Compound; Symmetry; Case; Theory; Result; experimental value
Zn3Te2Se; Cc; N on Te's site, site 4a at 0.39 0.25 0.64, in the growth that favours it most; r²SCAN+rVV10 with HSE06 band edges; "E_f(q = 0, EF = E_VBM) 2.66 eV; E_f(q = -1, EF = E_VBM) 2.72 eV"; -
monoclinic AuNiAs4; P21/c; -; r²SCAN; "interband part of Im ε(ω) at a photon energy of 0.5 eV 25; interband part of Im ε(ω) at a photon energy of 0.75 eV 17; interband part of Im ε(ω) at a photon energy of 1 eV 21; interband part of Im ε(ω) at a photon energy of 1.25 eV 32; interband part of Im ε(ω) at a photon energy of 1.5 eV 32; interband part of Im ε(ω) at a photon energy of 2 eV 33"; -
tetragonal TaRu2Si; I4/mmm; -; r²SCAN; "average Bader charge of Ru -0.80 e; average Bader charge of Ta 1.45 e; average Bader charge of Si 0.15 e"; -
monoclinic silver(I) sulfite (Ag2SO3); P21/c; -; r²SCAN; "E_hull 97 meV atom⁻¹; cohesive energy 3.66 eV per atom; ρ 5.59 g/cm³"; density 5.4 g/cm³
CaFe4Sb12; Im-3; -; r²SCAN; N(EF) 0.25 per eV per atom; -
hexagonal AgCuBa2As2; P-6m2; -; r²SCAN+rVV10; "density of states effective mass for electrons 1.1 m0; Nc at 300 K 2.7e+19 per cm³; energy separation to the next conduction band 0.11 eV; effective mass of holes 0.21 m0; hole density-of-states effective mass 0.42 m0; valence-band effective DOS at 300 K 6.8e+18 per cm³"; -
MgSn(BO3)2; R-3; -; Boltzmann equation in the hybrid HSE06; "off-diagonal share of the lattice thermal conductivity at 300 K in an HSE06 BTE calculation 1.81 %; κL,max/κL,min at 300 K (HSE06, BTE) 1.48; smallest eigenvalue of κ_lat (HSE06, phonon BTE, T = 300 K) 10.73 W/(m K); mean relative phonon linewidth at 300 K (HSE06) 0.9 %; average κL at 300 K (HSE06, BTE) 14.20 W/(m K)"; -
monoclinic Nb6AlMg2C3; Cm; -; HSE06; "transverse sound velocity vt of the polycrystalline aggregate 3.973 km s⁻¹; elastic Debye temperature θD 529.2 K"; -